DFT results

* Nb5Si (Cmmm): PBEsol volume of the unit cell 201.1 Å³, number of formula units Z 2
* Cs2NaRuC6N6 (Fm-3m): SevenNet-0 (machine-learned potential) volume of the unit cell 1472 Å³, number of atoms in the cell 64
* LaVO4 (I41/a): r2SCAN volume of the unit cell (Z = 4) 323.0 Å³
* Al4CuCo (C2/m): BEEF-vdW volume of the unit cell (Z = 2) 165.5 Å³